{"formula": "FeNiSi2", "sg": "P4/mmm", "xc": "mBEEF", "ΔEf [eV/atom]": -0.32}
{"formula": "cubic antiperovskite Ca3GeO", "case": "As substituting for Ge", "xc": "r2SCAN with HSE06 band edges", "remark": "further charges may be stable", "transition level ε(1+/0) measured from the VBM [eV]": 0.48, "transition level ε(1+/0) measured down from the CBM [eV]": 0.00}
{"formula": "La2CuAu3Ga4", "sg": "P-4m2", "xc": "r²SCAN", "V/N [Å^3/atom]": 20.3}
{"formula": "CaSeF6", "sg": "R-3", "case": "p-type carriers", "xc": "r2SCAN + SOC", "Seebeck coefficient α for a doping density of 1e+18/cm³ at 300 K [μV/K]": 715, "Seebeck coefficient α for a doping density of 1e+19/cm³ at 300 K [μV/K]": 517, "Seebeck coefficient α for a doping density of 1e+20/cm³ at 300 K [μV/K]": 326, "Seebeck coefficient α for a doping density of 1e+21/cm³ at 300 K [μV/K]": 158}